Computed values

Calculations on CaYCuTe3 (P21/m) with r²SCAN + spin-orbit coupling (remark: The undoped crystal's own electrons and holes change the coefficient by 10 μV/K or more up to 10¹⁸ per cm³ at 600 K and up to 10¹⁹ at 900 K, and the second set's often at heavier doping and lower temperature too. Those values, of which some even have their sign reversed, hang on the gap, and on giving electrons and holes the same relaxation time. r2SCAN usually makes a gap too narrow. HSE06 gives these bands a gap of 0.92 eV) yield a Seebeck coefficient along the maximum-conductivity direction at zero doping and T = 900 K of -12 μV K⁻¹, a Seebeck coefficient S of the undoped material at 300 K along the axis of second-highest conductivity of -701 μV K⁻¹, a Seebeck coefficient S of the undoped material at 600 K along the axis of second-highest conductivity of -452 μV K⁻¹ and a Seebeck coefficient S of the undoped material at 900 K along the axis of second-highest conductivity of -346 μV K⁻¹.